First-principles data

Within r²SCAN, Ag2Al (space group Cmcm, no. 63) is found to have a total EPC strength λ of 0.328 and an average distance an electron travels between collisions at 300 K of 16.07 nm.

Within r²SCAN, Zr4CN3 (space group Amm2) is found to have a total EPC strength λ of 1.321 and an average distance an electron travels between collisions at 300 K of 1.546 nm.

Within r²SCAN, Ti2Zn2Sn (space group Cmmm, no. 65) (in the unit cell of Sc2Zn2Sn) is found to have a total EPC strength λ of 0.605 and an average distance an electron travels between collisions at 300 K of 1.951 nm.